Calculated properties

formula & space group & system & functional & remark & result \\
\hline
K3TmNb2O8 & P-3m1, #164 & - & r2SCAN & - & ΔE(VB1–VB2) 0.00 eV \\
Li2Ta2O3F6 & P3_121, #152 & - & r²SCAN + spin-orbit coupling & - & valence-band spin splitting 0.00 meV; spin splitting of the conduction band 13 meV \\
KNi2AlO6 & R-3 & Co on Ni's site & the study of a defect in HSE06 (with r²SCAN's lattice and size correction) & - & HSE06 donor charge transition level below the conduction band minimum 3.13 eV; HSE06 defect acceptor level above the VBM 2.25 eV; deepest defect transition level measured from the nearer of the VBM and CBM (HSE06) 1.10 eV \\
Sc2TaNbO8 & Pnc2 & - & MACE-MPA-0 (machine-learned potential) & without LO-TO splitting & highest Γ-point phonon frequency 813 cm-1 \\
AlB2P2Sb & P3m1, #156 & - & r2SCAN & - & lowest zone-center optical phonon frequency (negative if imaginary) 102.2 cm-1 \\
GaGeSbSe & P3m1, #156 & - & r²SCAN+rVV10 and r²SCAN & - & Fröhlich coupling constant α for electrons 0.120; electron polaron stabilization energy 3.1 meV; effective mass of the electron polaron 0.17 m_e; valence-band Fröhlich constant 0.187; stabilisation energy of the hole polaron 4.8 meV; h⁺ polaron eff. mass 0.28 m_e \\
tetradymite-type Sb2SeTe2 & R-3m, #166 & at 4 GPa & MACE-MPA-0+D3(BJ) (machine-learned potential) & - & lowest zone-center optical phonon frequency (negative if imaginary) 65.84 cm-1 \\
a-Ge–As–Te (39 at.% Ge, 29 at.% As and 32 at.% Te) & - & - & r²SCAN with HSE06's shift & a learned potential made the glass; this method failed a lab check: Tauc gap, between like materials & theoretical optical band gap (Tauc) 0.440 eV \\
LuOBr & - & sheet, two layers, parallel, Br over Lu & LDA & - & electron affinity 3.66 eV \\
IrCu2Zn2 & C2/c, #15 & - & r2SCAN & - & optical reflectivity R at 450 nm 52 %; optical reflectivity R at 550 nm 56 %; optical reflectivity R at 633 nm 63 %; optical reflectivity R at 650 nm 63 % \\
hexagonal-diamond Ge & P6_3/mmc, #194 & +4.5% (11-20) biaxial strain, out-of-plane dimension fixed & HSE06 & - & strain-induced change in total energy 48.43 meV/atom; half-trace of the in-plane stress tensor (compression negative) 6.678 GPa \\
Ti2RhAl8 & P4/mmm, #123 & - & r2SCAN & - & crystallographic density Dx 3.952 g/cc; average nearest-neighbor distance ⟨dNN⟩ 2.648 Å; cell length a 4.064 Å; c lattice constant 10.54 Å; ⟨d⟩ from the Rh site to its 8 NNs 2.466 Å \\
Pr3Si2S8I & C2/c, #15 & - & r2SCAN & - & optical permittivity ε_opt 5.83; ionic permittivity 6.93; optical refractive index 2.41; optical anisotropy Δn 0.033; reflectance in the transparent region below the gap 0.172; electronic contribution to the polarizability 50.6 Å³ per formula unit \\
UTaB4 & P6/mmm, #191 & - & r2SCAN & - & resistivity × MFP, worst axis 35.6 ×10⁻¹⁶ Ω m² \\
Ba2MgSi2O7 & C2/c & Ba vacancy & r²SCAN with HSE06 band edges & further charges may be stable & (−/2−) double acceptor level above the valence band 2.22 eV; (−/2−) double acceptor level below the conduction band 4.03 eV \\
LaLu2F3At6 & Cm, #8 & - & HSE06+D3(BJ) & - & lowest zone-center optical phonon frequency (negative if imaginary) 52.08 cm-1 \\
Nb2CuIn & P4/mmm, #123 & - & r2SCAN & - & avg. Im ε_inter for λ from 800 to 2500 nm 26 \\
TlV3O8 & P21/m & - & r2SCAN & - & crystallographic density Dx 4.92 g/cc; ΔE vs. competing phases -5 meV/atom; atomization energy per atom 5.57 eV per atom \\
AgCuZnGeTe4 & I-4, #82 & p-type conduction & HSE06 + spin-orbit coupling & - & Seebeck coefficient α for a doping density of 1e+18/cm³ at 600 K -45 μV K⁻¹; Seebeck coefficient α for a doping density of 1e+19/cm³ at 600 K 197 μV K⁻¹; Seebeck coefficient α for a doping density of 1e+20/cm³ at 600 K 147 μV K⁻¹; Seebeck coefficient α for a doping density of 1e+21/cm³ at 600 K 57 μV K⁻¹ \\
Sr2CuRuO6 & I4/m, #87 & - & r²SCAN+U & - & bare intraband plasma frequency ħω_p 1.48 eV; minimum principal-axis bare plasma energy ħω_p,min 1.30 eV; total solar absorptance of an opaque surface 73 %; visible light transmittance of a 10 nm film 52 %; hyperbolic bandwidth 0.00 eV; avg. Im ε_inter for λ from 800 to 2500 nm 2.6 \\
SrAu2Si & Cmcm & - & r2SCAN & - & ε2 at 3 eV excluding the intraband (Drude) term 13; ε2 at 5 eV excluding the intraband (Drude) term 5.9 \\
MgPd6Te2 & P-62m, #189 & - & r2SCAN & - & DOS at the Fermi level (SOC included) 0.40 per eV per atom \\
LaCuSnSe3 & P2_1/m, #11 & - & r²SCAN + spin-orbit coupling & The undoped crystal's own electrons and holes change the coefficient by 10 μV/K or more up to 10¹⁸ per cm³ at 900 K, and the second set's often at heavier doping and lower temperature too. Those values hang on the gap, and on giving electrons and holes the same relaxation time. r2SCAN usually makes a gap too narrow & intrinsic conductivity normalised by the scattering time τ along the axis of highest σ at 600 K 7.7e-05 ×10¹⁸ per Ω m s; intrinsic conductivity normalised by the scattering time τ along the axis of highest σ at 900 K 0.0070 ×10¹⁸ per Ω m s; undoped electrical conductivity normalised by relaxation time τ (second principal axis, 600 K) 5.4e-05 ×10¹⁸ per Ω m s; undoped electrical conductivity normalised by relaxation time τ (second principal axis, 900 K) 0.0040 ×10¹⁸ per Ω m s; electrical conductivity divided by relaxation time (undoped, third-best conducting axis, 600 K) 3.4e-05 ×10¹⁸ per Ω m s; electrical conductivity divided by relaxation time (undoped, third-best conducting axis, 900 K) 0.0027 ×10¹⁸ per Ω m s \\
LiAg5F6 & C2/m & - & r2SCAN & - & 4d orbital population per Ag atom (occupied states) 9.9; centre of gravity of the occupied Ag 4d states with respect to the top of the valence band -1.54 eV; 2p orbital population per F atom (occupied states) 5.7; centre of gravity of the occupied F 2p states with respect to the top of the valence band -3.81 eV \\